Computed values

Cu2FeAlO4 in P-3m1 was studied in HSE06 (remark: doubtful: it includes the strain energy of another functional's geometry), where its E_f equals -1.71 eV per atom.
VHf₂S₅Te in #156 was studied in LDA (remark: doubtful: it includes the strain energy of another functional's geometry), where its E_f equals -1.23 eV per atom.